First-principles data

When In4GeS3 (I4/mmm) is calculated with HSE06 with spin–orbit coupling, the undoped Seebeck coefficient (a, 300 K) is -1 μV/K, the undoped Seebeck coefficient (a, 600 K) is -3 μV/K, the undoped Seebeck coefficient (a, 900 K) is -4 μV/K, the undoped Seebeck coefficient (c, 300 K) is -6 μV/K, the undoped Seebeck coefficient (c, 600 K) is -13 μV/K and the undoped Seebeck coefficient (c, 900 K) is -19 μV/K.

We ran r2SCAN with spin–orbit coupling on Y2AgP2O (C2/m) (remark: The undoped crystal's own electrons and holes change the coefficient by 10 μV/K or more up to 10¹⁹ per cm³ at 300 K, up to 10²⁰ at 600 K and up to 10²⁰ at 900 K, and the second set's often at heavier doping and lower temperature too. Those values, of which some even have their sign reversed, hang on the gap, and on giving electrons and holes the same relaxation time. r2SCAN usually makes a gap too narrow. HSE06 gives these bands a gap of 0.35 eV) and found that its undoped Seebeck coefficient (best conducting, 300 K) is -121 μV/K, its undoped Seebeck coefficient (best conducting, 600 K) is -93 μV/K, its undoped Seebeck coefficient (best conducting, 900 K) is -81 μV/K, its undoped Seebeck coefficient (second, 300 K) is -39 μV/K, its undoped Seebeck coefficient (second, 600 K) is 6 μV/K and its undoped Seebeck coefficient (second, 900 K) is 25 μV/K.

We ran r2SCAN with spin–orbit coupling on AgI (F-43m) and found that its undoped Seebeck coefficient (900 K) is -515 μV/K.

We ran HSE on In7Te10 (R32) and found that its undoped Seebeck coefficient (a, 900 K) is -396 μV/K and its undoped Seebeck coefficient (c, 900 K) is -640 μV/K.

We ran r2SCAN with spin–orbit coupling on MgAgAs-type ErAuSn (remark: The undoped crystal's own electrons and holes change the coefficient by 10 μV/K or more up to 10²⁰ per cm³ at 300 K, up to 10²⁰ at 600 K and up to 10²⁰ at 900 K, and the second set's often at heavier doping and lower temperature too. Those values, of which some even have their sign reversed, hang on the overlap, and on giving electrons and holes the same relaxation time. r2SCAN can close a real gap. In the DFT code and without spin-orbit coupling, HSE06 gives these bands a gap of 0.20 eV) and found that its undoped Seebeck coefficient (300 K) is -37 μV/K, its undoped Seebeck coefficient (600 K) is -40 μV/K and its undoped Seebeck coefficient (900 K) is -42 μV/K.

When YPtGe2 (Immm) is calculated with HSE06 with spin–orbit coupling, the undoped Seebeck coefficient (c, 300 K) is -4 μV/K, the undoped Seebeck coefficient (c, 600 K) is -3 μV/K and the undoped Seebeck coefficient (c, 900 K) is 0 μV/K.

When GaGeAsSe (P3m1) is calculated with r2SCAN with spin–orbit coupling (remark: The undoped crystal's own electrons and holes change the coefficient by 10 μV/K or more up to 10¹⁸ per cm³ at 900 K, and the second set's often at heavier doping and lower temperature too. Those values hang on the gap, and on giving electrons and holes the same relaxation time. r2SCAN usually makes a gap too narrow. HSE06 gives these bands a gap of 1.10 eV), the undoped Seebeck coefficient (a, 600 K) is -552 μV/K, the undoped Seebeck coefficient (a, 900 K) is -406 μV/K, the undoped Seebeck coefficient (c, 600 K) is 335 μV/K and the undoped Seebeck coefficient (c, 900 K) is 242 μV/K.

When Sr2PtO3 (Immm) is calculated with r2SCAN with spin–orbit coupling (remark: The undoped crystal's own electrons and holes change the coefficient by 10 μV/K or more up to 10¹⁹ per cm³ at 600 K and up to 10²⁰ at 900 K, and the second set's often at heavier doping and lower temperature too. Those values, of which some even have their sign reversed, hang on the gap, and on giving electrons and holes the same relaxation time. r2SCAN usually makes a gap too narrow. HSE06 gives these bands a gap of 1.98 eV), the undoped Seebeck coefficient (600 K) is -346 μV/K and the undoped Seebeck coefficient (900 K) is -252 μV/K.

We ran r2SCAN with spin–orbit coupling on SrCaTe2 (R-3m) and found that its undoped Seebeck coefficient (a, 900 K) is -266 μV/K and its undoped Seebeck coefficient (c, 900 K) is -267 μV/K.

When 2H-CuInO2 (P6_3/mmc) is calculated with r2SCAN with spin–orbit coupling (remark: The undoped crystal's own electrons and holes change the coefficient by 10 μV/K or more up to 10¹⁹ per cm³ at 600 K and up to 10²⁰ at 900 K, and the second set's often at heavier doping and lower temperature too. Those values, of which some even have their sign reversed, hang on the gap, and on giving electrons and holes the same relaxation time. r2SCAN usually makes a gap too narrow. HSE06 gives these bands a gap of 1.68 eV), the undoped Seebeck coefficient (600 K) is -336 μV/K and the undoped Seebeck coefficient (900 K) is -221 μV/K.

When LaAgZnAs2 (P3m1) is calculated with HSE06 with spin–orbit coupling, the undoped Seebeck coefficient (a, 600 K) is 169 μV/K, the undoped Seebeck coefficient (a, 900 K) is 74 μV/K, the undoped Seebeck coefficient (c, 600 K) is -202 μV/K and the undoped Seebeck coefficient (c, 900 K) is -40 μV/K.

We ran HSE06 with spin–orbit coupling on BaAg2ZrS4 (I222) and found that its undoped Seebeck coefficient (a, 900 K) is 218 μV/K, its undoped Seebeck coefficient (b, 900 K) is 578 μV/K and its undoped Seebeck coefficient (c, 900 K) is 403 μV/K.

We ran r2SCAN with spin–orbit coupling on IrBi2 (P2_1/c) (remark: The undoped crystal's own electrons and holes change the coefficient by 10 μV/K or more up to 10²⁰ per cm³ at 300 K, up to 10²⁰ at 600 K and up to 10²¹ at 900 K, and the second set's often at heavier doping and lower temperature too. Those values, of which some even have their sign reversed, hang on the overlap, and on giving electrons and holes the same relaxation time. HSE06 gives these bands a gap of 0.07 eV) and found that its undoped Seebeck coefficient (300 K) is 25 μV/K, its undoped Seebeck coefficient (600 K) is 14 μV/K and its undoped Seebeck coefficient (900 K) is -9 μV/K.

We ran r2SCAN with spin–orbit coupling on Sr6Cu(CN2)2N3 (P2_1/c) (remark: The undoped crystal's own electrons and holes change the coefficient by 10 μV/K or more up to 10¹⁸ per cm³ at 900 K, and the second set's often at heavier doping and lower temperature too. Those values hang on the gap, and on giving electrons and holes the same relaxation time. r2SCAN usually makes a gap too narrow. HSE06 gives these bands a gap of 2.31 eV; The holes are so heavy that they may hop rather than move in bands, which the calculation assumes) and found that its undoped Seebeck coefficient (best conducting, 900 K) is -726 μV/K, its undoped Seebeck coefficient (second, 900 K) is -886 μV/K and its undoped Seebeck coefficient (third, 900 K) is -915 μV/K.

When B20 PtGa is calculated with r2SCAN with spin–orbit coupling (remark: The undoped crystal's own electrons and holes change the coefficient by 10 μV/K or more up to 10²¹ per cm³ at 300 K, up to 10²¹ at 600 K and up to 10²¹ at 900 K, and the second set's often at heavier doping and lower temperature too. Those values hang on the overlap, and on giving electrons and holes the same relaxation time. HSE06 gives these bands no gap), the undoped Seebeck coefficient (300 K) is 17 μV/K, the undoped Seebeck coefficient (600 K) is 30 μV/K and the undoped Seebeck coefficient (900 K) is 36 μV/K.

We ran r2SCAN with spin–orbit coupling on BaLaCuS3 (Pnma) (remark: The undoped crystal's own electrons and holes change the coefficient by 10 μV/K or more up to 10¹⁸ per cm³ at 900 K, and the second set's often at heavier doping and lower temperature too. Those values hang on the gap, and on giving electrons and holes the same relaxation time. r2SCAN usually makes a gap too narrow) and found that its undoped Seebeck coefficient (a, 900 K) is -636 μV/K, its undoped Seebeck coefficient (b, 900 K) is -473 μV/K and its undoped Seebeck coefficient (c, 900 K) is -581 μV/K.